First-principles data

amorphous Sb28Ge24Te26S22 / r²SCAN with HSE06's shift (remark: a learned potential made the glass) / RI at 1550 nm: 4.346